CsMgSb (space group P4/nmm) by HSE06 hybrid DFT → calculated band gap 1.35 eV
NaBaBr3 (space group Cmcm) by r2SCAN meta-GGA → energy of formation -2.23 eV per atom
Ga<sub>3</sub>PSb<sub>2</sub> (space group Imm2) by DFT (PBEsol) → energy of formation -0.18 eV per atom
Cs<sub>2</sub>CuP (space group Cmcm) by r2SCAN meta-GGA → density 4.53 g/cm³, energy above competing phases -26 meV/atom, cohesive energy 2.56 eV/atom
ordered Cs<sub>0.5</sub>Rb<sub>0.5</sub>Cl (space group P4/mmm) by r2SCAN+rVV10 → volume 31.7 Å³ per atom
Th2PON (space group P3m1), temperature: 300 by Boltzmann equation in PET-MAD, on a structure that the potential relaxed and DFT didn't → mean lattice thermal conductivity at 300 K by the Boltzmann equation in a learned potential 12.26 W/(m K), lattice thermal conductivity in its best direction at 300 K by the Boltzmann equation in a learned potential 12.94 W/(m K), lattice thermal conductivity in its worst direction at 300 K by the Boltzmann equation in a learned potential 10.89 W/(m K), ratio of the best direction's lattice thermal conductivity to the worst's at 300 K by the Boltzmann equation in a learned potential 1.19, mean lattice thermal conductivity with one isotope of each element at 300 K by the Boltzmann equation in a learned potential 12.26 W/(m K), mean width of the phonons, as a share of their frequency, at 300 K by the Boltzmann equation in a learned potential 1.2 %
β-MgCl2 (space group P-3m1) by vdW-DF3-opt2 → calculated excess of a free layer's least direct gap over its band gap 0.00 eV, depth of a free layer's highest filled level below the vacuum's 8.41 eV, step in the vacuum level across a free layer 0.00 eV, calculated excess of a free layer's band gap over the crystal's 0.61 eV, net moment of a free layer 0 μB per nm²
VOsSi (space group P63/mmc) by DFT (PBE) → calculated band gap 0.00 eV
MnBe<sub>2</sub>P<sub>2</sub> (space group P-3m1) by r2SCAN+rVV10 → net moment 0.00 μB per atom
Bi<sub>3</sub>O<sub>4</sub>I (space group P4/mmm) by HSE06 hybrid DFT → calculated band gap 2.21 eV
Rb<sub>2</sub>HfSe<sub>3</sub> (space group C2/c), start: PBE by GW (G₀W₀@PBE) → calculated band gap 2.95 eV
CaTaO<sub>2</sub>N (space group Cmc2<sub>1</sub>) by r2SCAN meta-GGA → net moment 0.00 μB per atom